First-principles data

[r²SCAN] Cu4La (space group I-4m2): shear modulus μ = 30.4 GPa, elastic modulus = 82.2 GPa, Poisson's ratio = 0.35, volumetric mass density = 7.88 g/cm3, bulk modulus −V(∂P/∂V) = 94.3 GPa, universal anisotropic index = 0.10
[r²SCAN] CoFe2 (space group P4/mmm): free-carrier plasma frequency = 6.34 eV, rms electron group velocity at E_F = 6.84 ×10⁵ m/s, interconnect figure of merit ρλ = 11.0 ×10⁻¹⁶ Ω m², ħω_p,min = 6.33 eV, Drude plasma energy (maximum over directions) = 6.35 eV, ρ_0λ along the best axis = 10.5 ×10⁻¹⁶ Ω m²
[r²SCAN] Cd3Hg2S3Se2 (space group R3m): lowest optical phonon frequency at Γ (imaginary shown as negative) = 17.08 cm⁻¹, lattice thermal conductivity perpendicular to the c axis at 300 K = 1.545 W m-1 K-1
[r²SCAN] Ba3O9Ru2Zr (space group P6_3/mmc): interband imaginary permittivity ε″ at 3 eV = 2.1, interband imaginary permittivity ε″ at 5 eV = 3.0